r2SCAN with spin–orbit coupling gives holes in SnBeCu2Se4 [I-4] (remark: The undoped crystal's own electrons and holes change the coefficient by 10 μV/K or more up to 10¹⁸ per cm³ at 600 K and up to 10¹⁹ at 900 K, and the second set's often at heavier doping and lower temperature too. Those values, of which some even have their sign reversed, hang on the gap, and on giving electrons and holes the same relaxation time. r2SCAN usually makes a gap too narrow. HSE06 gives these bands a gap of 1.12 eV) a (S²σ/τ)_max at T = 300 K of 15 ×10¹⁰ W/(m K² s), a (S²σ/τ)_max at T = 600 K of 44 ×10¹⁰ W/(m K² s) and a (S²σ/τ)_max at T = 900 K of 66 ×10¹⁰ W/(m K² s).
r2SCAN with spin–orbit coupling gives holes in Ba4Te3Se [Cmmm] a peak thermoelectric power factor per relaxation time at 600 K for a thermopower magnitude of 100 μV/K or more of 21 ×10¹⁰ W/(m K² s).
r2SCAN with spin–orbit coupling predicts that holes in BiLuO4 [P21/c] (remark: The undoped crystal's own electrons and holes change the coefficient by 10 μV/K or more up to 10¹⁹ per cm³ at 900 K, and the second set's often at heavier doping and lower temperature too. Those values, of which some even have their sign reversed, hang on the gap, and on giving electrons and holes the same relaxation time. r2SCAN usually makes a gap too narrow. HSE06 gives these bands a gap of 2.15 eV; The holes are so heavy that they may hop rather than move in bands, which the calculation assumes) has a (S²σ/τ)_max at T = 300 K of 7.9 ×10¹⁰ W/(m K² s), a (S²σ/τ)_max at T = 600 K of 12 ×10¹⁰ W/(m K² s) and a (S²σ/τ)_max at T = 900 K of 12 ×10¹⁰ W/(m K² s).
HSE06 with spin–orbit coupling gives conduction-band electrons in MgSrBaSb2 [Cmc21] a (S²σ/τ)_max at T = 300 K of 3.4 ×10¹⁰ W/(m K² s) and a (S²σ/τ)_max at T = 600 K of 9.1 ×10¹⁰ W/(m K² s).
HSE06 with spin–orbit coupling gives holes in CuAu-ordered Ga2AsP [P-4m2] a (S²σ/τ)_max at T = 300 K of 9.5 ×10¹⁰ W/(m K² s), a (S²σ/τ)_max at T = 600 K of 33 ×10¹⁰ W/(m K² s) and a (S²σ/τ)_max at T = 900 K of 66 ×10¹⁰ W/(m K² s).
HSE06 with spin–orbit coupling gives holes in Rh3ScC [Pm-3m] a (S²σ/τ)_max at T = 300 K of 23 ×10¹⁰ W/(m K² s), a (S²σ/τ)_max at T = 600 K of 67 ×10¹⁰ W/(m K² s) and a (S²σ/τ)_max at T = 900 K of 110 ×10¹⁰ W/(m K² s).
HSE06 with spin–orbit coupling predicts that conduction-band electrons in BeZn3S4 [I-42m] has a peak thermoelectric power factor per relaxation time at 300 K for a thermopower magnitude of 100 μV/K or more of 2.0 ×10¹⁰ W/(m K² s) and a peak thermoelectric power factor per relaxation time at 600 K for a thermopower magnitude of 100 μV/K or more of 14 ×10¹⁰ W/(m K² s).
r2SCAN with spin–orbit coupling predicts that holes in monoclinic yttrium sesquioxide has a (S²σ/τ)_max at T = 300 K of 17 ×10¹⁰ W/(m K² s), a (S²σ/τ)_max at T = 600 K of 26 ×10¹⁰ W/(m K² s) and a (S²σ/τ)_max at T = 900 K of 27 ×10¹⁰ W/(m K² s).
r2SCAN with spin–orbit coupling gives electrons in CdIn2S4 [Fd-3m] a (S²σ/τ)_max at T = 300 K of 1.5 ×10¹⁰ W/(m K² s), a (S²σ/τ)_max at T = 600 K of 4.7 ×10¹⁰ W/(m K² s) and a (S²σ/τ)_max at T = 900 K of 14 ×10¹⁰ W/(m K² s).
HSE06 with spin–orbit coupling predicts that conduction-band electrons in Sr5SeS4 [C2/m] has a (S²σ/τ)_max at T = 300 K of 10 ×10¹⁰ W/(m K² s), a (S²σ/τ)_max at T = 600 K of 29 ×10¹⁰ W/(m K² s) and a (S²σ/τ)_max at T = 900 K of 51 ×10¹⁰ W/(m K² s).
HSE06 with spin–orbit coupling gives holes in Bi3ScS6 [P21/m] a (S²σ/τ)_max at T = 300 K of 3.9 ×10¹⁰ W/(m K² s), a (S²σ/τ)_max at T = 600 K of 8.9 ×10¹⁰ W/(m K² s) and a (S²σ/τ)_max at T = 900 K of 15 ×10¹⁰ W/(m K² s).
HSE06 with spin–orbit coupling gives holes in yttrium(III) nitride (YN) [P63/mmc] a peak thermoelectric power factor per relaxation time at 300 K for a thermopower magnitude of 100 μV/K or more of 4.4 ×10¹⁰ W/(m K² s) and a peak thermoelectric power factor per relaxation time at 600 K for a thermopower magnitude of 100 μV/K or more of 17 ×10¹⁰ W/(m K² s).